DFT results

tetragonal PtNb4Ta4 in #139 by r2SCAN => E_hull 0.0 meV per atom, cohesive energy per atom 7.26 eV/atom, Fermi-level density of states 0.72 per eV per atom, band-structure Sommerfeld coefficient γ_band 15.30 mJ/(mol K²), D_calc 13.53 g cm⁻³, formation enthalpy with spin-orbit coupling -0.234 eV/atom
hexagonal Ta5S8 in #194 by r2SCAN => E_hull 0.0 meV per atom, cohesive energy per atom 6.12 eV/atom, Fermi-level density of states 0.35 per eV per atom, band-structure Sommerfeld coefficient γ_band 10.8 mJ/(mol K²), D_calc 8.05 g cm⁻³, formation enthalpy with spin-orbit coupling -1.234 eV/atom
orthorhombic LaGeBi in #63 by r²SCAN+rVV10 => E_hull 26 meV per atom, cohesive energy per atom 4.46 eV/atom, Fermi-level density of states 0.29 per eV per atom, band-structure Sommerfeld coefficient γ_band 2.01 mJ/(mol K²), D_calc 8.22 g cm⁻³, formation enthalpy with spin-orbit coupling -0.839 eV/atom
monoclinic InMgLa4 in #12 by r2SCAN => E_hull 43 meV per atom, cohesive energy per atom 3.57 eV/atom, Fermi-level density of states 0.89 per eV per atom, band-structure Sommerfeld coefficient γ_band 12.54 mJ/(mol K²), D_calc 5.85 g cm⁻³
monoclinic Sn2NiSc8 in #12 by r2SCAN => E_hull 102 meV per atom, cohesive energy per atom 4.31 eV/atom, Fermi-level density of states 0.87 per eV per atom, band-structure Sommerfeld coefficient γ_band 22.5 mJ/(mol K²), D_calc 4.47 g cm⁻³, formation enthalpy with spin-orbit coupling -0.366 eV/atom
monoclinic Bi3La8As3 in #5 by r²SCAN+rVV10 => E_hull 53 meV per atom, cohesive energy per atom 4.94 eV/atom, Fermi-level density of states 0.80 per eV per atom, band-structure Sommerfeld coefficient γ_band 26.3 mJ/(mol K²), D_calc 7.56 g cm⁻³, formation enthalpy with spin-orbit coupling -1.310 eV/atom
tetragonal TlPd5As in #123 by r2SCAN => E_hull 0.0 meV per atom, cohesive energy per atom 4.01 eV/atom, Fermi-level density of states 0.15 per eV per atom, band-structure Sommerfeld coefficient γ_band 2.52 mJ/(mol K²), D_calc 11.66 g cm⁻³, formation enthalpy with spin-orbit coupling -0.376 eV/atom
tetragonal PtIrFeNb in #119 by r2SCAN => E_hull 9 meV per atom, cohesive energy per atom 6.51 eV/atom, Fermi-level density of states 0.51 per eV per atom, band-structure Sommerfeld coefficient γ_band 4.84 mJ/(mol K²), D_calc 15.07 g cm⁻³, formation enthalpy with spin-orbit coupling -0.529 eV/atom
orthorhombic Cu3O6Se in #36 by r2SCAN => E_hull 107 meV per atom, cohesive energy per atom 3.74 eV/atom, Fermi-level density of states 0.28 per eV per atom, band-structure Sommerfeld coefficient γ_band 6.7 mJ/(mol K²), D_calc 5.18 g cm⁻³
rhombohedral NiPrO3 in #167 by r²SCAN+U => E_hull 0.0 meV per atom, Fermi-level density of states 0.13 per eV per atom, band-structure Sommerfeld coefficient γ_band 1.50 mJ/(mol K²), D_calc 7.34 g cm⁻³, net magnetisation without the 4f contribution 1 μB per formula unit
V12Zn3Al in Pmmm by r2SCAN => E_hull 42 meV per atom, cohesive energy per atom 4.07 eV/atom, Fermi-level density of states 0.95 per eV per atom, band-structure Sommerfeld coefficient γ_band 36.0 mJ/(mol K²), D_calc 6.27 g cm⁻³
tetragonal CdPd in #123 by r2SCAN => E_hull 0.0 meV per atom, cohesive energy per atom 3.05 eV/atom, Fermi-level density of states 0.23 per eV per atom, band-structure Sommerfeld coefficient γ_band 1.10 mJ/(mol K²), D_calc 10.75 g cm⁻³
tetragonal Ru2BaGe2B in #123 by r2SCAN => E_hull 58 meV per atom, cohesive energy per atom 5.21 eV/atom, Fermi-level density of states 0.27 per eV per atom, band-structure Sommerfeld coefficient γ_band 3.78 mJ/(mol K²), D_calc 7.41 g cm⁻³
tetragonal Mn4CrV3 in #123 by r2SCAN => E_hull 0.0 meV per atom, cohesive energy per atom 3.98 eV/atom, Fermi-level density of states 0.47 per eV per atom, band-structure Sommerfeld coefficient γ_band 8.80 mJ/(mol K²), D_calc 6.49 g cm⁻³
Mg8PdCu2 in C2/m by r2SCAN => E_hull 56 meV per atom, cohesive energy per atom 2.48 eV/atom, Fermi-level density of states 0.33 per eV per atom, band-structure Sommerfeld coefficient γ_band 8.6 mJ/(mol K²), D_calc 3.48 g cm⁻³
CoNi in Pmma by r2SCAN => E_hull 0.0 meV per atom, cohesive energy per atom 4.71 eV/atom, Fermi-level density of states 0.55 per eV per atom, band-structure Sommerfeld coefficient γ_band 2.58 mJ/(mol K²), D_calc 9.19 g cm⁻³